DFT results

With DFT (r2SCAN), we obtain for CsCl-type RhIn (Pm$\bar{3}$m) an ω$_p$ of 5.09 eV, a Fermi velocity v$_F$ (rms) of 4.75 ×10⁵ m/s and a ρ$_{0λ}$ product of 13.3 ×10⁻¹⁶ Ω m².
Calculations on Ga4AsP3 (P-43m) with DFT (r2SCAN) yield a highest polar longitudinal optical phonon frequency of 384 1/cm.
Calculations on Ta$_2$MoWSi$_2$C$_6$ (Cm) (+2.4% isotropic strain within the (001) plane) with DFT-PBEsol yield an electronic density of states near the Fermi level (within about 0.4 eV) of 0.415 states/eV per atom, an E$_{strain}$ of 14.40 meV/atom and a ⟨σ$_∥$⟩ (tension positive) of 7.652 GPa.
Calculations on InVO2(SeO3)2 (Pm) with r2SCAN shifted to the HSE06 gap yield a refractive index at 589 nm at 26° to the c axis of 1.96, a real part of the refractive index at 589 nm with the electric field 18° off the a axis of 2.00 and an index of refraction for b-polarized light (589 nm) of 2.31.
Calculations on Ti2In (P63/mmc) with DFT-PBEsol yield an electronic density of states near the Fermi level (within about 0.4 eV) of 1.261 states/eV per atom.
With DFT (r2SCAN), we obtain for Nb2PtBe2 (P4/mbm) a Nb-site V$_{zz}$ of -5.94 ×10²¹ V/m², a η of the EFG at Nb of 0.56, a Nb NQCC (absolute value) of 46.0 MHz, a highest Nb NQR frequency of 7.46 MHz and a Be-site V$_{zz}$ of 0.03 ×10²¹ V/m².
Calculations on SrAg2Al10 (Fmmm) with DFT (r2SCAN) yield a reflectance (λ = 450 nm) of 78 %, a reflectance (λ = 550 nm) of 78 %, a reflectance (λ = 633 nm) of 78 % and a reflectance (λ = 650 nm) of 78 %.
Calculations on CaMgSF$_2$ (P4mm) with hybrid DFT (HSE06) yield a calculated band gap of 4.8 eV.
Calculations on holes in Sr2YSbO6 (P21/c) with HSE06 + SOC (remark: The holes are so heavy that they may hop rather than move in bands, which the calculation assumes) yield a S (300 K, doping 1e+18 cm⁻³) of 786 μV/K, a S (300 K, doping 1e+19 cm⁻³) of 588 μV/K, a S (300 K, doping 1e+20 cm⁻³) of 390 μV/K and a S (300 K, doping 1e+21 cm⁻³) of 199 μV/K.
With DFT (r2SCAN), we obtain for barium nickel arsenide (BaNi$_2$As$_4$) (Immm) a free-carrier plasma energy without interband screening of 2.95 eV, a minimum unscreened ħω_p over polarizations of 2.38 eV, an energy of the lowest plasmon mode of 13.29 eV, a plasmonic figure of merit −ε′/ε″ at 633 nm of 0.04, a solar absorptance at zero transmittance of 49 % and a visible light transmission (VLT) through a 10 nm film of 31 %.
Calculations on Sc$_2$AgAu$_3$ intermetallic (P4mm) with DFT (r2SCAN) yield a Sc 3d projected DOS at the Fermi level (states/eV per Sc atom) of 0.48, an Ag 4d projected DOS at the Fermi level (states/eV per Ag atom) of 0.016 and an Au 5d projected DOS at the Fermi level (states/eV per Au atom) of 0.029.
With SCAN+rVV10, we obtain for magnesium beryllium cadmium selenide (MgBeCd$_4$Se$_6$) (P3m1) an average electron effective mass of 0.13 mₑ.
Calculations on α-titanium aluminium carbide 312 with vdW-DF3-opt1 yield an electronic density of states near the Fermi level (within about 0.4 eV) of 0.330 states/eV per atom.
Calculations on Pd$_7$In$_3$ intermetallic (C2/m) with DFT (r2SCAN) yield a mean imaginary part of the interband dielectric function from 800 to 2500 nm of 40.
With r2SCAN+U, we obtain for rubidium lithium iron fluoride (Rb$_2$LiFeF$_6$) (Fm$\bar{3}$m) (remark: without LO-TO splitting) a highest Γ-point phonon frequency of 500 1/cm.
Calculations on the (11$\bar{2}$0) surface of calcium mercury bromide (CaHgBr$_2$) (R$\bar{3}$m) (18.7 Å thick layer) with hybrid DFT (HSE06) (remark: doubtful: the result may owe much to the strain of another method's geometry) yield a surface electron affinity of 2.3 eV.